DFT results

With DFT-r2SCAN, we obtain for AlGaN2(0001) covered by ZrCr2 an interfacial energy per unit area (γ_int) of -0.36 J m⁻².
With BLYP, we obtain for A15 V3Ge [Pm-3n] an a of 4.821 Å. As measured, it has a = 4.769 Å (beta-W type (A15), X-ray diffraction).
With r²SCAN+rVV10 with HSE06 band edges, we obtain for As vacancy in Ca2MgAs2 [Cmc21] (site 4a at 0 0.18 0.75) a luminescence band width at room temperature for capture of an electron by the defect with charge +2 of 0.34 eV.
Calculations on Sc3Ni4P4 [Immm] with DFT-r2SCAN yield an incompressibility of 162 GPa.
With r²SCAN with HSE06 band edges, we obtain for F on the S site (F(S)) in Rb2Cu2TiS4 [P42/mcm] (remark: further charges may be stable) a ZPL for capture of a valence-band hole (initial charge state 0) of 1.57 eV, a Franck–Condon relaxation energy on hole trapping by the 0 charge state of 0.36 eV, a mean phonon energy ħω for hole capture at q = 0 of 36 meV, a Huang–Rhys factor S (lower bound, hole capture, q = 0) of 10.0, a classical hole capture barrier (q = 0) of 1.01 eV and a luminescence band maximum for radiative capture of a hole by the defect with charge 0 of 1.21 eV.
With DFT-r2SCAN, we obtain for Mo substituting for Zr in ZrPd5As [P4/mmm] (1 in 4) a N(E) within ~0.4 eV of EF of 0.413 states/eV per atom, a spin polarization near the Fermi level of 15.69 %, a total spin moment ms of the cell of 2.609 Bohr magnetons and a max. atomic spin moment ms of 1.972 Bohr magnetons.
Calculations on YMgInSn [Pmmm] with DFT-r2SCAN yield an ε2 at 3 eV excluding the intraband (Drude) term of 11 and an ε2 at 5 eV excluding the intraband (Drude) term of 8.4.
With DFT-r2SCAN, we obtain for delta-NiIn [Pm-3m] (remark: metallic, and in good metals electrons carry most of the heat) an electronic thermal conductivity κe at room temperature estimated using the Wiedemann-Franz law of 84 W m-1 K-1, a Pugh's ductility index (B/G) of 3.00, a speed of longitudinal sound waves of 4.56 km/s, a transverse speed of sound of 2.19 km/s, a Debye velocity of 2.46 km/s, a Debye temperature of 297 K and a glass limit of κ_lat of 0.81 W m-1 K-1.
With r²SCAN+U shifted to the HSE06 gap, we obtain for Li5Ni4MnO10 [P-1] a refractive index for 589 nm light polarised at an angle of 37° to the b-axis of 2.58, a refractive index n at 8° from [100] (λ = 589 nm) of 2.96 and a refractive index at 589 nm at 17° to the c axis of 2.99.
With r²SCAN+rVV10 with HSE06 band edges, we obtain for Br on I's site in Tc3Se4I [P21/c] (in the growth that favours it most) (remark: Its formation energy is below zero at every Fermi level, so either the crystal takes up this defect in bulk, or a competing phase that would limit it isn't listed) a midgap formation energy of -0.35 eV.
With r²SCAN+U, we obtain for Hg3MoSe2F6 [P-1] (remark: Some of its fitted couplings may be false, so none of these values can be relied on) a mean Mo spin magnetic moment including the spin polarization it induces of 2 Bohr magnetons.
Calculations on GaN(10-10) covered by WIr3 with r²SCAN with HSE06 band edges (remark: this method failed its lab check) yield an n-type SBH of 1.26 eV and a p-type SBH of 1.90 eV.